- Cs2F4Ta in Fmmm, no. 69: r2SCAN+D3(BJ) E_f -2.31 eV/atom